Within r2SCAN, La5ScMg2 (I4/mmm) is found to have a largest sphere-integrated spin magnetic moment of 0.20 Bohr magnetons.
The (103) surface of BaMg2Bi2 (I4/mmm) (ending in Mg over Bi, from the bulk band edges) was studied in r²SCAN+rVV10, where its E_vac − E_VBM equals 3.55 eV.
BaGeSi3O9 (P-6c2, hexagonal) (T = 600 K) was studied in r2SCAN, where its median MFP of heat-carrying phonons equals 4.9 nm, its median group velocity vg of the heat carriers equals 2.9 km/s and its median relaxation time of heat-carrying phonons equals 2.1 ps.
Within r2SCAN, Sc2Rh6P (Fm-3m, cubic) is found to have an absorption cross section per unit volume of a small sphere in water from 400 to 700 nm of 12 μm²/μm³ and an absorption cross section per unit volume of a small sphere in water from 700 to 1350 nm of 4.7 μm²/μm³.
Within r²SCAN+U, CuVO2 (C2/m, monoclinic) is found to have a calculated band gap of 0.68 eV.
WMn4Ru (F-43m, cubic) was studied in r2SCAN, where its CIE L* equals 83, its CIELAB red-green coordinate a* equals 0.00, its CIE b* equals 3 and its colour coordinate C* (CIELAB) equals 3.
Pmn21 Cu3PSe4(010) on P-3m1 BaMg2P2(0001) was studied in r²SCAN+rVV10 with HSE06 band edges, where its ΔEv (Cu3PSe4 relative to BaMg2P2) equals -0.0709 eV and its ΔEc (Cu3PSe4 relative to BaMg2P2) equals -0.756 eV.
Within r²SCAN shifted to the HSE06 gap, AlAs3O9 (Cc, monoclinic) is found to have a n(0) of 1.72, an ε∞ of 2.94, a refractive index at a wavelength of 589 nm of 1.74, a birefringence in the long-wavelength limit of 0.034, a birefringence at 589 nm of 0.035 and an Abbe coefficient of 46.
PdAu6Zn8 (R-3, rhombohedral) was studied in r2SCAN, where its width of the energy range where the principal components of Re ε differ in sign equals 0.00 eV and its average interband ε₂ between 800 and 2500 nm equals 47.
The (103) surface of Ba2CaSi4B2O14 (I-42m) was studied in r2SCAN, where its E_surf equals 1.25 J/m^2.
Within r2SCAN, W2NiSi (P4/mmm, tetragonal) is found to have a crystallographic density Dx of 13.77 g/cm³, an average distance from each atom to its closest neighbor of 2.620 angstrom, a unit-cell parameter a of 3.705 angstrom, a unit-cell parameter c of 3.993 angstrom and an average W-site bond length (12 nearest neighbors) of 2.689 angstrom.
Na10LiAl11O22 (Cm, monoclinic) was studied in r2SCAN, where its crystallographic density Dx equals 2.73 g/cm³, its E_hull (compound itself excluded from the hull) equals 32 meV/atom and its cohesive energy equals 5.39 eV/atom.